Calculated properties

When a N_B center in Ba2BN2F (space group Pnma) (at the chemical potential limit most favorable to the defect) is calculated with r²SCAN with HSE06 band edges (remark: further charges may be stable), the formation energy with the Fermi level at midgap is 1.27 eV.
When a Be_Al center in 4H-aluminum nitride (2b site (1/3, 2/3, 0.25)) is calculated with r²SCAN with HSE06 band edges (remark: further charges may be stable), the zero-phonon line for electron capture in charge state 0 is 3.86 eV, the reorganization energy for electron capture by the q = 0 defect is 1.14 eV, the average phonon energy ⟨ħω⟩ for electron trapping at a defect of charge 0 is 66 meV, the lower-bound Huang-Rhys factor for capture of an electron by the defect with charge 0 is 17.1, the classical barrier height Eb for radiationless electron capture at defect charge 0 is 1.64 eV and the photoluminescence peak energy for radiative recombination of a conduction-band electron with the defect in charge state 0 is 2.73 eV.
We ran DFT-r2SCAN on intermetallic Ca2Pt3AgAl4 (space group P-4m2) and found that its Pt 5d orbital occupancy per atom is 9.2, its Pt 5d-band center vs. EF (occupied states) is -3.85 eV, its Ag 4d orbital occupancy per atom is 9.8, its Ag 4d-band center vs. EF (occupied states) is -5.92 eV, its Al 3p orbital occupancy per atom is 2.4 and its Al 3p-band center vs. EF (occupied states) is -3.33 eV.
When Sr2Ag2MgO2Se2 (space group I4/mmm) is calculated with DFT-r2SCAN, the lowest ω_opt(Γ) (< 0 if imaginary) is 45.27 cm-1, the ⟨ε∞⟩ is 5.863 and the directionally averaged long-wavelength refractive index is 2.421.
When a Vac_O^{0} center (site 2 of 2) in vanadium indium aluminum oxide (VIn2AlO6) (space group R3) (supercell size: 40 atoms) is calculated with DFT-PBEsol, the mean density of states in a window of roughly ±0.4 eV centred on EF is 0.340 states/eV per atom, the spin polarisation in the vicinity of the Fermi level is 98.99 %, the total spin moment ms of the cell is 8 μ_B and the maximum atom-resolved spin moment is 1.656 μ_B.
When non-crystalline 39.9Ta2O5·60.1TiO2 is calculated with r²SCAN+rVV10 (remark: a learned potential made the glass), the harmonic cV at 100 K is 0.152 J g⁻¹ K⁻¹, the harmonic cV at 150 K is 0.230 J g⁻¹ K⁻¹, the harmonic cV at 200 K is 0.292 J g⁻¹ K⁻¹, the harmonic cV at 250 K is 0.339 J g⁻¹ K⁻¹, the harmonic cV at 300 K is 0.374 J g⁻¹ K⁻¹ and the harmonic cV at 400 K is 0.420 J g⁻¹ K⁻¹.
When the (011) surface of CuScZrS4 (space group Imma) (ending in half a plane of Sc over Cu) is calculated with DFT-r2SCAN, the specific surface energy is 0.70 J m⁻².
We ran DFT-r2SCAN on intermetallic MgAu3Zn3 (space group R-3) and found that its B0 is 103 GPa.
When Sc2Te3 (space group C2/m) is calculated with r²SCAN with spin–orbit coupling (remark: The undoped crystal's own electrons and holes change the coefficient by 10 μV/K or more up to 10¹⁹ per cm³ at 300 K, up to 10²⁰ at 600 K and up to 10²⁰ at 900 K, and the second set's often at heavier doping and lower temperature too. Those values, of which some even have their sign reversed, hang on the overlap, and on giving electrons and holes the same relaxation time. r2SCAN can close a real gap. HSE06 gives these bands a gap of 0.22 eV), the σ3/τ (undoped, 300 K) is 2.7 ×10¹⁸ per Ω m s, the σ3/τ (undoped, 600 K) is 5.7 ×10¹⁸ per Ω m s and the σ3/τ (undoped, 900 K) is 9.1 ×10¹⁸ per Ω m s.
When Ca3Al2Ge3O12 garnet (at a temperature of 300 K) is calculated with DFT-r2SCAN, the isotope-pure lattice thermal conductivity (LTC) is 11 W/m-K, the isochoric heat capacity per unit volume is 2.68 MJ/(m³ K), the anharmonic phonon line width in % of frequency (heat-capacity-weighted average) is 1.1 and the cubic anharmonic force as a percentage of the harmonic force at classical thermal displacements is 14.
When a V_Y^{0} center (next to 12 Ir, 1 Y and 3 Zr) in intermetallic Y3ZrIr8 (space group Cm) (36-atom cell, chemical potentials of the pure elements) is calculated with SevenNet-l3i5 (machine-learned potential), the formation energy is 2.80 eV.
We ran DFT-r2SCAN on strontium lanthanum platinum arsenide (SrLaPt2As2) (space group P-3m1) and found that its plasma energy ħω_p along a is 4.4 eV and its ωp (E ∥ c) is 0.56 eV.
When potassium palladium sulfide (K2PdS2) (space group Immm) is calculated with r²SCAN+D3(BJ), the lowest ω_opt(Γ) (< 0 if imaginary) is 94.66 cm-1, the ⟨ε∞⟩ is 5.222 and the directionally averaged long-wavelength refractive index is 2.285.
When β-RbMnCl3·2H2O is calculated with r²SCAN+U shifted to the HSE06 gap, the RI at 589 nm (vibration direction 46° from a) is 1.63, the refractive index n at 37° from [010] (λ = 589 nm) is 1.64 and the n(589 nm) at 33° from c is 1.70.
When C12H9Br2O4P (space group Pc) is calculated with DFT-HSE06, the calculated direct band gap is 5.04 eV and the calculated band gap with SOC is 4.98 eV.
When FeTi2O5 (space group Cmcm) is calculated with r²SCAN+U, the B0 is 185 GPa.
When IrBrCl2 (space group Cm) is calculated with r²SCAN+rVV10, the ΔHf is -0.63 eV per atom.
We ran DFT-HSE06 on intermetallic Ag2Zn3In3 (space group R32) and found that its calculated band gap is 0.00 eV.
When intermetallic CaMg (space group Pm-3m) is calculated with DFT-r2SCAN, the B0 is 27 GPa.
When lithium iron oxide (Li6FeO4) (space group P4_2/nmc) is calculated with r²SCAN+U shifted to the HSE06 gap, the refractive index for 589 nm light polarised normal to the c axis is 1.76 and the n (E ∥ c, λ = 589 nm) is 1.79.
When the interface of AlAs with GaAs1−xPx (x = 0.4375), coherently strained to (001)-oriented GaAs0.8125P0.1875 is calculated with HSE06 with spin–orbit coupling, the ΔEc (second layer relative to the first layer) is 0.269 eV, the ΔEv (first layer relative to the second layer) is -0.395 eV, the calculated Eg(first layer) is 1.91 eV and the calculated Eg(second layer) is 1.78 eV.
When SrInO2(NO2) (space group P21/c) is calculated with DFT-r2SCAN, the calculated density is 4.81 g/cm^3, the energy above the convex hull of competing phases is 80 meV per atom and the E_coh per atom is 4.57 eV per atom.
When potassium cobalt titanium oxide (KCoTiO4) (space group I-4) is calculated with r²SCAN+U, the me* (DOS) is 18 m0, the effective conduction band density of states (300 K) is 1.9e+21 per cm³, the spacing of the two lowest conduction bands in the spin channel of the CBM is 0.54 eV, the hole effective mass is 2.6 m0, the density-of-states mass md* for holes is 3.8 m0 and the Nv at 300 K is 1.8e+20 per cm³.
We ran DFT-r2SCAN on the (10-11) surface of Ti5Ga3 (space group P63/mcm) (ending in Ti over Ga) and found that its site-projected magnetic moment of the outermost Ti atoms is 1.30 μ_B.